Simulation summary

| compound | symmetry | case | theory | remark | energy of substitution [eV] |
|---|---|---|---|---|---|
| ThIrAl | P31m | Fe substituting for Ir (next to 3 Al and 6 Th), 1 in 9 | HSE | - | 3.86 |
| Ag<sub>4</sub>HgGe<sub>2</sub>S<sub>7</sub> | Cc | Pt<sub>Ag</sub> (site 4 of 4), 1 out of 8 | PET-OMat-S (machine-learned potential) | - | 1.20 |
| IrNi<sub>7</sub> | Fm-3m | Ru<sub>Ir</sub>, 1 out of 4 | HSE | doubtful: the cell isn't fully relaxed | 1.84 |
| fluorite-type platinum dialuminide | Fm-3m | Cu<sub>Al</sub>, 1 out of 16 | r²SCAN+SOC | doubtful | 1.55 |